Simulation summary

With PET-OMat-S (machine-learned potential), we obtain for Hg2SSe (P3m1) a unit cell volume (4 atoms) of 115.7 Å³.

Calculations on rhombohedral BaAl2ZrO6 (R32, No. 155) with PBE yield a unit cell volume (hexagonal axes, Z = 3) of 336.4 Å³ and a volume per atom of 11.21 Å³.

Calculations on 2H-tantalum disulphide (P6_3/mmc, No. 194) with HSE06+D3(BJ) yield a unit cell volume (6 atoms) of 110.3 Å³ and a volume per atom of 18.39 Å³.

With PBE, we obtain for monoclinic KMnP2S7 (C2, No. 5) a unit cell volume of 558.5 Å³ and a number of atoms in the cell of 22.

Calculations on monoclinic Ca3Al2As4 (C2/c, No. 15) with r2SCAN yield a unit cell volume of 870.8 Å³, a number of formula units Z of 4 and a volume per atom of 24.19 Å³.

Calculations on trigonal Ba6AgAs (P-31c, No. 163) with r2SCAN yield a unit cell volume (16 atoms) of 891.5 Å³ and a volume per atom of 55.72 Å³.

Calculations on orthorhombic Ti2NbGe6 (C222, No. 21) with PBEsol yield a unit cell volume (18 atoms) of 280.6 Å³.

Calculations on In2SnGeS4 (P2/m) with PET-OMat-S (machine-learned potential) yield a unit cell volume (8 atoms) of 182.4 Å³.